DFT results

Formula & Space group & System & Method & Remark & Result \\
\hline
GaAlNSb & Cm & Cm order with 58% unlike pairs & r²SCAN & doubtful: a label or description may not fit the structure that was computed & density of electronic states g(E) within roughly 0.4 eV on either side of the Fermi level 0.161 states/eV per atom; relative energy E$_{rel}$ (reference: Pmc21 ordering) 25.05 meV per atom \\
Ba$_{3}$Dy$_{2}$P$_{4}$S$_{16}$ & Pbcn & - & PBE & - & ΔE$_{f}$ -1.19 eV per atom \\
Cu$_{2}$CdSiTe$_{2}$S$_{2}$ & Fmm2 & sulfur antisite on the tellurium site (S$_\text{Te}$), in the growth that favours it most & r2SCAN with HSE06 band edges & - & formation energy for E$_{F}$ in the middle of the band gap 0.01 eV \\
YPt$_{2}$O$_{6}$ & P$\bar{3}$1m & - & r²SCAN & - & site-projected magnetic moment of Pt 0.16 μ_B; site-projected magnetic moment of O 0.10 μ_B \\
Ti$_{3}$Pt$_{4}$Cu & Pmma & - & r²SCAN & - & computed energy band gap 0.00 eV \\
BaLa2ZnO5 & I4/mcm & Zr on La's site, in the growth that favours it most & r2SCAN with HSE06 band edges & further charges may be stable & formation energy for E$_{F}$ in the middle of the band gap 1.54 eV \\
La$_{2}$Sc$_{2}$Sb$_{2}$P & I4/mmm & (100) surface, 12.0 Å film & r2SCAN+SOC & - & WF 3.20 eV \\
Mn5Pd6In & P2/m & - & r²SCAN & - & Mn 3d PDOS at E$_{F}$ (states/eV/Mn atom) 0.20; Pd 4d PDOS at E$_{F}$ (states/eV/Pd atom) 0.23; In 5s PDOS at E$_{F}$ (states/eV/In atom) 0.10; In 5p PDOS at E$_{F}$ (states/eV/In atom) 1.01 \\
Ca2(O2)Cl2 & C2/m & - & Boltzmann equation in r2SCAN+rVV10 & - & wave-like tunneling fraction of the lattice thermal conductivity at room temperature from the Boltzmann transport equation with r2SCAN 4.02 %; mean relative spectral width of the phonon modes at room temperature from Boltzmann transport theory at the r²SCAN level 2.50 % \\
Sr$_{2}$PbMnO$_{6}$ & P2$_{1}$/c & - & r2SCAN+U & - & zz component of the Mn electric-field-gradient tensor in its principal axis system 0.191 ×10²¹ V/m²; electric field gradient asymmetry η at the manganese nucleus 0.69; magnitude of e²qQ/h at the Mn site 1.52 MHz; highest zero-field quadrupole resonance frequency of the Mn nuclei 0.424 MHz \\
Y$_{2}$Pt$_{9}$Sn & P4/mmm & - & r²SCAN & - & Y 4d PDOS per atom integrated over occupied states 2.2; occupied Y 4d band center relative to the Fermi level -3.37 eV; Pt 5d PDOS per atom integrated over occupied states 9.0; occupied Pt 5d band center relative to the Fermi level -3.12 eV; Sn 5s PDOS per atom integrated over occupied states 1.4; occupied Sn 5s band center relative to the Fermi level -7.99 eV \\
AgCuF6 & R-3 & - & HSE06 & - & ion-clamped dielectric constant 5.25; optical index n 2.29; linear birefringence 0.144; reflectance R (hν < E$_{g}$) 0.154; α$_{el}$ 14.0 Å³ per formula unit \\